First-principles data

Compound	Space group	Case	measured	Method	Remark	Result
D03 TaW3	-	-	-	r²SCAN	-	second-order elastic constant C11 490 GPa; second-order elastic constant C12 194 GPa; second-order elastic constant C44 112 GPa
monoclinic KPrSiSe4	P21	-	-	r2SCAN+rVV10	-	second-order elastic constant C44 10.6 GPa; second-order elastic constant C55 14.1 GPa; second-order elastic constant C66 14.0 GPa; second-order elastic constant C15 -9.6 GPa; second-order elastic constant C25 0.7 GPa; second-order elastic constant C35 1.8 GPa
alpha-SnS	Pnma	-	formation enthalpy = -100 kJ/mol (298 K)	OFR2	-	E_f -0.48 eV atom⁻¹
tetragonal Y5Cu2Sb	I4/mcm	-	-	r²SCAN	-	reflectance at a wavelength of 450 nm 35 %; reflectance at a wavelength of 550 nm 46 %; reflectance at a wavelength of 633 nm 54 %; reflectance at a wavelength of 650 nm 55 %
monoclinic Y6PSe3S2	C2/m	-	-	r²SCAN	-	intraband plasma frequency 3.74 eV; vF,rms 5.69 ×10⁵ m/s; resistivity–mean free path product (ρλ) 21.3 ×10⁻¹⁶ Ω m²; ωp,min 2.86 eV; maximum plasma frequency 4.12 eV; product of resistivity and electron mean free path along the most favourable axis 17.8 ×10⁻¹⁶ Ω m²
tetragonal Sr4SnRuO8	P4/mmm	-	-	r²SCAN	-	hydrostatic bulk modulus 133 GPa
Ra2MgF6	I4/mmm	(100) surface, 8.2 Å film	-	HSE	-	theoretical Eg (direct) 7.300 eV
tetragonal LaAlGe	I41md	CB electrons	-	r2SCAN with spin–orbit coupling	The undoped crystal's own electrons and holes change the coefficient by 10 μV/K or more up to 10²⁰ per cm³ at 300 K, up to 10²¹ at 600 K and up to 10²¹ at 900 K, and the second set's often at heavier doping and lower temperature too. Those values, of which some even have their sign reversed, hang on the overlap, and on giving electrons and holes the same relaxation time. r2SCAN can close a real gap. HSE06 gives these bands no gap	Seebeck coefficient at 300 K and a carrier concentration of 1e+18 cm⁻³ -8 μV K⁻¹; Seebeck coefficient at 300 K and a carrier concentration of 1e+19 cm⁻³ -10 μV K⁻¹; Seebeck coefficient at 300 K and a carrier concentration of 1e+20 cm⁻³ -30 μV K⁻¹; Seebeck coefficient at 300 K and a carrier concentration of 1e+21 cm⁻³ -48 μV K⁻¹
tetragonal MgHg2CdSe4	I-42m	-	-	r2SCAN+rVV10 and r2SCAN	-	longitudinal e_max 0.39 C/m²; maximum d33 over all directions 9.3 pC/N; largest shear piezoelectric strain coefficient 17.4 pC/N; hydrostatic d coefficient magnitude 0.0 pC/N; longitudinal piezoelectric g constant maximised over direction 67.2 mV m/N; largest squared electromechanical coupling coefficient for thickness vibration 1.4 %
SrBiO3	C2/m	electrons	-	r2SCAN with spin–orbit coupling	The undoped crystal's own electrons and holes change the coefficient by 10 μV/K or more up to 10¹⁸ per cm³ at 600 K and up to 10¹⁹ at 900 K, and the second set's often at heavier doping and lower temperature too. Those values hang on the gap, and on giving electrons and holes the same relaxation time. r2SCAN usually makes a gap too narrow. HSE06 gives these bands a gap of 0.97 eV	Seebeck coefficient at 600 K and a carrier concentration of 1e+18 cm⁻³ -411 μV K⁻¹; Seebeck coefficient at 600 K and a carrier concentration of 1e+19 cm⁻³ -297 μV K⁻¹; Seebeck coefficient at 600 K and a carrier concentration of 1e+20 cm⁻³ -140 μV K⁻¹; Seebeck coefficient at 600 K and a carrier concentration of 1e+21 cm⁻³ -61 μV K⁻¹
Sr2Pd5Zn4	Fmmm	-	-	r²SCAN	-	ρλ product along the least favorable axis 27.9 ×10⁻¹⁶ Ω m²
rhombohedral TlBiSTe	R3m	lattice fixed to that of KBiSTe	-	r²SCAN	-	lowest zone-center optical phonon frequency (negative if imaginary) 38.35 1/cm